orthorhombic intermetallic Mo2Ag3Co3 (space group Amm2, no. 38) by EAM (force field) => unit cell volume (Z = 2) 239.2 Å³
tetragonal copper indium gallium selenide (Cu2InGaSe4) (space group I-4, no. 82) by GGA-PBEsol => unit cell volume 365.1 Å³, number of formula units Z 2
orthorhombic intermetallic NbAg (space group Cmme, no. 67) by r²SCAN => unit cell volume 140.5 Å³, number of formula units Z 4
Ba2ZnAl (space group Imm2) by LDA => unit cell volume 234.2 Å³, number of atoms in the cell 8
KScO2 (space group P63/mmc) by r²SCAN => unit cell volume 109.0 Å³, number of formula units Z 2, volume per atom 13.63 Å³
tetragonal Cs2SnGeI6 (space group P4/m, no. 83) by GGA-PBE => unit cell volume 461.7 Å³, number of atoms in the cell 10
hexagonal Y2SSe2 (space group P-6m2, no. 187) by GGA-PBE => unit cell volume (5 atoms) 149.7 Å³, volume per atom 29.95 Å³
orthorhombic InGa4P2Sb3 (space group Imm2, no. 44) by PET-MAD-S 1.6 (machine-learned potential) => unit cell volume 524.9 Å³, number of formula units Z 2
tetragonal intermetallic LuCoIn5 (space group P4/mmm, no. 123) by HSE06 => unit-cell volume (Z = 1) 150.9 Å³
CuC10O2N2H8S2 (space group P-1) by r2SCAN+rVV10 => unit cell volume (25 atoms) 264.2 Å³, volume per atom 10.57 Å³
triclinic lithium selenide (LiSe8) (space group P-1, no. 2) by rVV10 => cell volume (Z = 1) 239.0 Å³
hexagonal intermetallic SrLa2Cu6 (space group P6/mmm, no. 191) by LDA => volume of the unit cell (9 atoms) 174.8 Å³
tetragonal intermetallic IrRhNiAl3 (space group P4mm, no. 99) by GGA-PBE => volume of the conventional unit cell 78.88 Å³, number of atoms in the cell 6
tetragonal intermetallic SrRuZn2Ga (space group P4/mmm, no. 123) by r²SCAN => conventional cell volume (Z = 1) 109.9 Å³
monoclinic NbSiBr7Cl (space group C2/m, no. 12) by r2SCAN+rVV10 => unit cell volume (Z = 4) 1360 Å³
orthorhombic Hg4SSe3 (space group Pmm2, no. 25) by GGA-PBEsol => cell volume V 223.4 Å³, number of atoms in the cell 8, volume per atom 27.93 Å³
full-Heusler FeCo2Si by r²SCAN => unit cell volume 175.5 Å³, number of formula units Z 4
monoclinic Sc6P2OS3 (space group C2/m, no. 12) by r²SCAN => cell volume V (24 atoms) 409.2 Å³, volume per atom 17.05 Å³
orthorhombic intermetallic HfPd2Cu (space group Pmmn, no. 59) by PET-OMAD-S (machine-learned potential) => unit cell volume (Z = 2) 120.3 Å³
monoclinic Tl5Br3I2 (space group C2/m, no. 12) by r²SCAN => cell volume (20 atoms) 801.1 Å³
monoclinic rubidium sodium zinc sulfide (RbNaZnS2) (space group C2/c, no. 15) by BLYP+D3(BJ) => unit-cell volume 489.9 Å³, number of formula units Z 4
trigonal B2Se3 (space group P3121, no. 152) by r²SCAN => unit-cell volume (15 atoms) 330.8 Å³
rhombohedral manganese iron osmium nitride (Mn3Fe3OsN7) (space group R3, no. 146) by r²SCAN => cell volume V (hexagonal axes) 468.7 Å³, number of atoms in the cell 42
PdPtIn2 (space group P4/mmm) by r²SCAN => cell volume 70.24 Å³, number of atoms in the cell 4, volume per atom 17.56 Å³
tetragonal intermetallic Zr2TiCu (space group P4/mmm, no. 123) by GGA-PBEsol => unit cell volume 72.44 Å³, number of atoms in the cell 4
monoclinic magnesium silicide (MgSi3) (space group P21/m, no. 11) by r²SCAN => conventional cell volume (Z = 16) 1306 Å³
TaFeP (space group Pnma) by GGA-PBEsol => cell volume (12 atoms) 149.2 Å³
trigonal tantalum niobium titanium carbide (Ta3NbTi2C6) (space group P3m1, no. 156) by GGA-PBEsol => unit-cell volume 127.5 Å³, number of atoms in the cell 12
rocksalt TaN by GGA-PBE => volume of the conventional unit cell 86.22 Å³, number of atoms in the cell 8
monoclinic cesium aluminum oxide (Cs3AlO3) (space group P21/c, no. 14) by PET-OMat-S (machine-learned potential) => volume of the conventional unit cell (Z = 4) 709.5 Å³
Fe2(SeO3)3 (space group P63/m) by r2SCAN+D3 (remark: D3 may have made this false) => cell volume V (28 atoms) 390.6 Å³
monoclinic In5PAs2Sb2 (space group Cm, no. 8) by LDA => unit-cell volume 586.9 Å³, number of formula units Z 2